Computed values

La3In (space group No. 194)
functional: r2SCAN meta-GGA
unscreened free-carrier plasma energy ħω_p: 2.85 eV
smallest principal value of unscreened ħω_p: 2.19 eV
lowest plasmon excitation energy: 10.43 eV
plasmonic quality factor −ε1/ε2 at 633 nm: 0.38
solar energy absorption of an opaque layer: 37 %
T_vis of a 10 nm film: 21 %

Sc3CoP2 (space group No. 62)
functional: r2SCAN meta-GGA
G-modulus: 72.8 GPa
Young's modulus of elasticity: 181 GPa
Poisson coefficient: 0.24
crystallographic density Dx: 4.23 g/cm³
inverse volume compressibility: 114 GPa
A^U: 0.14

CuZn2Ga8 (space group No. 123)
functional: r2SCAN meta-GGA
mean Cu Bader volume: 14.5 Å3
mean Zn Bader volume: 15.2 Å3
mean Ga Bader volume: 17.3 Å3

ZrNb3B4 (space group Pmm2)
functional: r2SCAN meta-GGA
mean imaginary part of the interband dielectric function from 800 to 2500 nm: 31